Computed values

| Compound | Symmetry | Theory | Result |
|---|---|---|---|
| Ba3Sb2S4Te2 | #166 | BEEF-vdW | unit cell volume (hexagonal axes, Z = 3) 1085 Å³ |
| RHO-type zeolite SiO2 | Im-3m | DFT (r2SCAN) | volume of the conventional unit cell 3312 Å³; number of atoms in the cell 144 |
| AsVO4 | #63 | CHGNet 0.3.0 (machine-learned potential) | volume of the unit cell (Z = 4) 296.3 Å³; volume per atom 12.35 Å³ |
| Zn3S2Te | #119 | DFT-PBEsol | unit cell volume (12 atoms) 262.6 Å³ |
| Cd2SSe | P4/nmm | PET-OMat-S (machine-learned potential) | unit-cell volume 178.7 Å³; number of formula units Z 2 |
| SnPbZrRuO6 | #44 | DFT-PBEsol | cell volume V (Z = 2) 263.6 Å³ |
| MgBe13 | #226 | DFT (r2SCAN) | unit cell volume (Z = 8) 1026 Å³ |
| CeLu | R-3m | DFT (r2SCAN) | volume of the conventional unit cell (hexagonal axes, 24 atoms) 681.4 Å³; volume per atom 28.39 Å³ |
| 51R-silicon carbide | #160 | PET-MAD-S 1.6 (machine-learned potential) | conventional cell volume (hexagonal axes, 102 atoms) 1056 Å³ |
| OsAlO4 | #14 | MACE-MPA-0 (machine-learned potential) | conventional cell volume 119.5 Å³; number of atoms in the cell 12 |
| Mg8Si3Ge | #221 | PET-OMat-S (machine-learned potential) | unit-cell volume 259.1 Å³; number of formula units Z 1 |
| Au3Cd | #139 | DFT-PBEsol | unit-cell volume (8 atoms) 140.3 Å³ |
| SrPd2Zn2 | #139 | DFT (r2SCAN) | volume of the unit cell (Z = 2) 199.0 Å³ |
| spinel manganese thiochromite | - | hybrid DFT (HSE06) | unit-cell volume (56 atoms) 1046 Å³ |
| InGa3Sb4Se4 | #8 | r2SCAN+D3(BJ) | conventional cell volume 727.9 Å³; number of atoms in the cell 24 |
| LiPt3Sn2 | P-3m1 | DFT (r2SCAN) | volume of the conventional unit cell (Z = 1) 101.5 Å³; volume per atom 16.91 Å³ |
| NpTe2 | P4/nmm | r2SCAN+rVV10 | conventional cell volume 179.8 Å³; number of atoms in the cell 6 |
| Hf2Ge | #140 | DFT (r2SCAN) | volume of the conventional unit cell (Z = 4) 229.1 Å³ |
| potassium hexachlorotantalate(IV) | #225 | DFT-PBEsol | unit cell volume 925.8 Å³; number of atoms in the cell 36 |
| KI3Cl2 | #11 | DFT (r2SCAN) | cell volume (Z = 2) 482.6 Å³ |
| SrCa2In2As4 | #12 | DFT (r2SCAN) | unit cell volume 525.0 Å³; number of atoms in the cell 18 |
| Ta2IrRu5Si4 | I4/mmm | rev-vdW-DF2 | unit-cell volume 328.6 Å³; number of formula units Z 2; volume per atom 13.69 Å³ |
| ScTiN | #62 | DFT (r2SCAN) | volume of the conventional unit cell 171.2 Å³; number of formula units Z 4; volume per atom 14.27 Å³ |
| TiPdSi | #62 | DFT (r2SCAN) | unit-cell volume 176.3 Å³; number of formula units Z 4; volume per atom 14.70 Å³ |
| RaWS4 | #125 | DFT (r2SCAN) | cell volume V 402.1 Å³; number of formula units Z 2; volume per atom 33.51 Å³ |
| half-Heusler ZrPdPb | #216 | DFT (r2SCAN) | unit cell volume 266.9 Å³; number of atoms in the cell 12 |
| L21 Rh2CuSn | - | SCAN | cell volume V (16 atoms) 231.2 Å³; volume per atom 14.45 Å³ |
| KScTi2O6 | #38 | DFT (r2SCAN) | unit cell volume (40 atoms) 558.0 Å³ |
| Cu2SnO4 | #55 | MACE-MPA-0 (machine-learned potential) | volume of the unit cell 160.5 Å³; number of atoms in the cell 14 |
| LiZrNbCo | #25 | DFT (LDA) | conventional cell volume 118.9 Å³; number of atoms in the cell 8 |
| Ca2CuSi3 | #191 | DFT (r2SCAN) | unit cell volume 242.5 Å³; number of formula units Z 2 |
| rock salt sodium hydride | - | PW91 | unit-cell volume 112.4 Å³; number of formula units Z 4; volume per atom 14.06 Å³ |